Ni<sub>3</sub>NaO<sub>6</sub> (space group No. 12) by r2SCAN+U -> opposite-spin valence band edge below the VBM 0.87 eV, opposite-spin CBM relative to the overall CBM 0.28 eV
ReLiKF<sub>6</sub> (space group No. 163) by DFT (r2SCAN) -> opposite-spin valence band edge below the VBM 3.91 eV, opposite-spin CBM relative to the overall CBM 1.56 eV
V<sub>2</sub>Al<sub>2</sub>O<sub>7</sub> (space group No. 15) by r2SCAN+U -> opposite-spin valence band edge below the VBM 2.43 eV, opposite-spin CBM relative to the overall CBM 0.95 eV
Mo<sub>2</sub>CeTlO<sub>8</sub> (space group No. 164) by r2SCAN+U -> opposite-spin valence band edge below the VBM 2.87 eV, opposite-spin CBM relative to the overall CBM 0.04 eV
PuCa<sub>2</sub>NaO<sub>6</sub> (space group No. 14) by r2SCAN+U -> opposite-spin valence band edge below the VBM 0.09 eV, opposite-spin CBM relative to the overall CBM 0.21 eV
MnCsF<sub>4</sub> (space group No. 85) by r2SCAN+U -> opposite-spin valence band edge below the VBM 2.30 eV, opposite-spin CBM relative to the overall CBM 1.77 eV
Al<sub>2</sub>PuCmO<sub>6</sub> (space group No. 8) by r2SCAN+U -> opposite-spin valence band edge below the VBM 1.57 eV, opposite-spin CBM relative to the overall CBM 0.84 eV
MnTi2(PO4)3 (space group R-3c) by r2SCAN+U -> opposite-spin valence band edge below the VBM 2.31 eV, opposite-spin CBM relative to the overall CBM 1.24 eV
Cr<sub>3</sub>Sr<sub>5</sub>O<sub>12</sub>F (space group No. 4) by r2SCAN+U -> opposite-spin valence band edge below the VBM 2.37 eV, opposite-spin CBM relative to the overall CBM 0.88 eV
Mn3Cr3Ti2O16 (space group P1) by r2SCAN+U -> opposite-spin valence band edge below the VBM 0.88 eV, opposite-spin CBM relative to the overall CBM 1.55 eV
MnNi<sub>2</sub>GeO<sub>6</sub> (space group No. 146) by r2SCAN+U -> opposite-spin valence band edge below the VBM 0.82 eV, opposite-spin CBM relative to the overall CBM 1.04 eV
CrSc<sub>3</sub>O<sub>6</sub> (space group No. 148) by r2SCAN+U -> opposite-spin valence band edge below the VBM 1.34 eV, opposite-spin CBM relative to the overall CBM 0.25 eV
Tl4Ce3YS8 (space group R-3m) by r2SCAN+rVV10 -> opposite-spin valence band edge below the VBM 1.04 eV, opposite-spin CBM relative to the overall CBM 0.26 eV
PuLi<sub>2</sub>F<sub>8</sub> (space group No. 139) by r2SCAN+U -> opposite-spin valence band edge below the VBM 0.10 eV, opposite-spin CBM relative to the overall CBM 1.53 eV
Tl2AgCeCl6 (space group P21/c) by r2SCAN+U -> opposite-spin valence band edge below the VBM 0.94 eV, opposite-spin CBM relative to the overall CBM 0.82 eV
Ca2(O2)F5 (space group Cmmm) by DFT (r2SCAN) -> opposite-spin valence band edge below the VBM 0.07 eV, opposite-spin CBM relative to the overall CBM 0.97 eV
C<sub>10</sub>H<sub>16</sub>CoN<sub>2</sub>O<sub>4</sub>S<sub>4</sub> (space group No. 14) by r2SCAN+rVV10 -> opposite-spin valence band edge below the VBM 0.16 eV, opposite-spin CBM relative to the overall CBM 1.02 eV
UCaLi<sub>2</sub>F<sub>8</sub> (space group No. 82) by r2SCAN+U -> opposite-spin valence band edge below the VBM 3.40 eV, opposite-spin CBM relative to the overall CBM 1.04 eV
WSe6ICl6 (space group P-1) by r2SCAN+U+rVV10 -> opposite-spin valence band edge below the VBM 0.06 eV, opposite-spin CBM relative to the overall CBM 0.30 eV
CsFePO4·6H2O (space group Imm2) by r2SCAN+U -> opposite-spin valence band edge below the VBM 1.51 eV, opposite-spin CBM relative to the overall CBM 0.08 eV
Pu<sub>2</sub>NaF<sub>9</sub> (space group No. 9) by r2SCAN+U -> opposite-spin valence band edge below the VBM 0.94 eV, opposite-spin CBM relative to the overall CBM 1.01 eV
NpGaLiCl<sub>6</sub> (space group No. 102) by r2SCAN+U -> opposite-spin valence band edge below the VBM 0.01 eV, opposite-spin CBM relative to the overall CBM 0.72 eV
PuI2Cl (space group Immm) by r2SCAN+rVV10 -> opposite-spin valence band edge below the VBM 0.99 eV, opposite-spin CBM relative to the overall CBM 1.69 eV
Li2PbNpCl8 (space group P-1) by r2SCAN+U -> opposite-spin valence band edge below the VBM 0.18 eV, opposite-spin CBM relative to the overall CBM 0.68 eV